Simulation summary

According to PBEsol, TiTaNi₂Al₂Si₂ (space group Pmm2, No. 25) (remark: doubtful: the cell and its end members may not have kept one structure) has a TiTaNi₂Al₄–TiTaNi₂Si₄ mixing energy (Pmm2 endmembers as reference) of 25.51 meV per atom.